Simulation summary

Q: What does DFT-r2SCAN give for PtMgSrO$_4$ (space group Pnma)?
A: The unit cell volume (Z = 4) is 339.6 Å³ and the volume per atom is 12.13 Å³.

Q: What does HSE06+D3(BJ) give for Zr$_2$NbTe$_3$SSe$_2$ (space group Cm)?
A: The unit-cell volume is 434.4 Å³ and the number of atoms in the cell is 18.